{"formula": "tetragonal rhenium manganese germanide (ReMnGe3)", "sg": "P-4c2, #116", "xc": "r²SCAN", "unit cell volume (20 atoms) [Å³]": 309.0, "volume per atom [Å³]": 15.45}
{"formula": "hexagonal sodium yttrium copper selenide (Na2YCuSe3)", "sg": "P6_3/mmc, #194", "xc": "HSE06", "unit cell volume (Z = 2) [Å³]": 333.9}
{"formula": "trigonal intermetallic CoCuSn2", "sg": "P-3m1, #164", "xc": "optB86b-vdW", "unit cell volume [Å³]": 70.75, "number of atoms in the cell": 4}
{"formula": "zinc-blende MgSe", "sg": "F-43m", "xc": "HSE06", "unit cell volume (Z = 4) [Å³]": 210.0, "volume per atom [Å³]": 26.25}
{"formula": "tetragonal Cd4SSe2Te", "sg": "P4/mmm, #123", "xc": "MACE-MPA-0 (machine-learned potential)", "unit cell volume (8 atoms) [Å³]": 196.3}
{"formula": "Ag2CuAsSe4", "sg": "I-4", "xc": "r2SCAN+rVV10", "unit cell volume [Å³]": 383.2, "number of formula units Z": 2}
{"formula": "monoclinic BiSb3S6", "sg": "Cm, #8", "xc": "rVV10", "unit cell volume [Å³]": 529.1, "number of atoms in the cell": 20}
{"formula": "La2Th5Si12", "sg": "P6/mmm", "xc": "r2SCAN+rVV10", "unit cell volume [Å³]": 415.3, "number of atoms in the cell": 19, "volume per atom [Å³]": 21.86}
{"formula": "monoclinic magnesium scandium sulfide", "sg": "P2/m, #10", "xc": "r2SCAN+rVV10", "unit cell volume [Å³]": 139.9, "number of atoms in the cell": 7, "volume per atom [Å³]": 19.99}
{"formula": "hexagonal intermetallic Nb2Co3Ga", "sg": "P6_3/mmc, #194", "xc": "r²SCAN", "unit cell volume [Å³]": 164.6, "number of formula units Z": 2}
{"formula": "trigonal yttrium copper zinc phosphide (YCuZnP2)", "sg": "P3m1, #156", "xc": "PET-OMat-S (machine-learned potential)", "unit cell volume [Å³]": 89.35, "number of atoms in the cell": 5}
{"formula": "Ba8Zn3Cd", "sg": "C2/m", "xc": "PET-MAD-S 1.6 (machine-learned potential)", "unit cell volume [Å³]": 1054, "number of formula units Z": 2}
{"formula": "Zr2InS3", "sg": "P-3m1", "xc": "PET-OMat-S (machine-learned potential)", "unit cell volume (Z = 1) [Å³]": 133.6, "volume per atom [Å³]": 22.26}
{"formula": "orthorhombic NaLi2AsO4", "sg": "Pmn2_1, #31", "xc": "r²SCAN", "unit cell volume [Å³]": 181.9, "number of atoms in the cell": 16}
{"formula": "Na2Hf5N6", "sg": "R-3m", "xc": "r²SCAN", "unit cell volume (hexagonal axes, 39 atoms) [Å³]": 523.4}
{"formula": "monoclinic barium phosphide (BaP2)", "sg": "P2_1/m, #11", "xc": "r²SCAN", "unit cell volume [Å³]": 363.8, "number of formula units Z": 4}